Simulation summary

1. BaBi4O6Cl2 [I4/mmm, No. 139]: r2SCAN+rVV10 states at Fermi level with spin-orbit coupling 0.10 per eV per atom
2. WPd2Pt3 [Cmmm, No. 65]: DFT (r2SCAN) states at Fermi level with spin-orbit coupling 0.62 per eV per atom
3. Y6Ir2Ge [Immm, No. 71]: DFT (r2SCAN) states at Fermi level with spin-orbit coupling 0.52 per eV per atom
4. Y3IrSi2 [Pnma, No. 62]: DFT (r2SCAN) states at Fermi level with spin-orbit coupling 0.51 per eV per atom, cohesive energy with spin-orbit coupling 5.58 eV/atom